Simulation summary

| compound | symmetry | case | theory | cutoff frequency for 50% of the phonon heat transport [cm-1] | cutoff frequency for 90% of the phonon heat transport [cm-1] |
|---|---|---|---|---|---|
| orthorhombic samarium scandium oxide (SmScO<sub>3</sub>) | Pnma | at 600 K | DFT-r2SCAN | 58 | 285 |